Computed values

chalcopyrite InAgTe2, P-for-In substitution (P_{In}), 1 of 8 replaced | DFT-HSE06 | computed largest energy gap near the Fermi level: 0.761 eV | computed E_LUMO − E_HOMO: 0.761 eV [lab value: undoped InAgTe2 (chalcopyrite, I-42d): band gap = 0.97 eV (300 K)]
Mn3PSe8 (No. 166) | r2SCAN+rVV10 | electron affinity of the monolayer: 5.31 eV | single-layer total magnetization: 8.01 μB per formula unit | layer thickness between outermost atomic planes: 2.81 Å | strain ε of the layer when freed from the bulk: -0.3 % | basal spacing of the crystal: 5.96 Å | nearest atom-pair distance across the interlayer gap: 3.78 Å
PdAs2/ZnO(0001) stack | r2SCAN with HSE06 band edges (remark: this method failed its lab check) | n-type SBH: -0.66 eV | p-type SBH: 3.16 eV
PuCe3O8 (No. 166) | r2SCAN+U | plutonium site moment: 3.65 Bohr magnetons